First-principles data

compound  space group  theory  remark  magnetic moment [μB/formula unit]
BCu4Ga3Te8  C2  r2SCAN+rVV10  -  0.00
Cr2IrSe5 (chromium iridium selenide)  C2/m  r2SCAN+rVV10  the magnetic order is undecided  0.00
NiCo3O6 (nickel cobalt oxide)  P2/m  r2SCAN meta-GGA  -  1.0
CoIrAgCu intermetallic  Pmm2  r2SCAN+rVV10  another spin order may be lower  2.63
Li3Mg2Cr3O8 (lithium magnesium chromium oxide)  F222  r2SCAN+U  -  0.00
V2Mn3Al  P4/mmm  DFT (PBEsol)  -  1.69
Cu2O10P2U  C2/m  PBEsol+SOC  -  0.01
MgCrAu6  P4/mmm  r2SCAN meta-GGA  -  4.49
Hg5STe4  P3m1  r2SCAN+rVV10  -  0.00
Mn2SeTe  P3m1  DFT (PBE)  not the ground state  9.95
CaPtGa2O5 (calcium platinum gallium oxide)  Cmcm  r2SCAN meta-GGA  -  0.00
Zn3MnS4 (zinc manganese sulfide)  P3m1  r2SCAN+rVV10  -  0.00
EuPaN2  R-3m  r2SCAN meta-GGA  -  0.00
LiBaTeF  P4/nmm  HSE06 hybrid DFT  -  0.00
MnCu12Ga3  P4/mmm  r2SCAN meta-GGA  -  0.00
NiVO3 (nickel vanadium oxide)  P-1  r2SCANh  -  0.00
Zr2Be3Zn intermetallic  P6_3/mmc  r2SCAN meta-GGA  -  0.00
Rb4RuO4 (rubidium ruthenium oxide)  C2/m  HSE06 hybrid DFT  other calculations of this phase find no net moment  2.00
CaLaP  I4/mmm  r2SCAN+rVV10  -  0.00
BiNiSe (bismuth nickel selenide)  Pmn2_1  r2SCAN meta-GGA  -  0.4
GdYO3  Pnma  r2SCAN meta-GGA  -  0.00
HfBeAs2 (hafnium beryllium arsenide)  P3m1  r2SCAN meta-GGA  -  0.00
KAlBi  I41/amd  r2SCAN meta-GGA  -  0.00
β-BMn  -  DFT (PBE)  -  1.80